{"compound": "Ca3SnSi2O9", "space_group": "P21/c", "method": "r2SCAN", "bulk over shear modulus": 1.93, "longitudinal sound speed [km/s]": 7.28, "transverse sound speed [km/s]": 4.03, "mean sound speed [km/s]": 4.49, "Debye temperature [K]": 571, "minimum lattice thermal conductivity [W/(m K)]": 1.6}
{"compound": "GdNiGa4", "space_group": "Cmcm", "method": "r2SCAN", "remark": "metallic, and in good metals electrons carry most of the heat", "bulk over shear modulus": 1.80, "longitudinal sound speed [km/s]": 4.54, "transverse sound speed [km/s]": 2.57, "mean sound speed [km/s]": 2.86, "Debye temperature [K]": 331, "minimum lattice thermal conductivity [W/(m K)]": 0.81}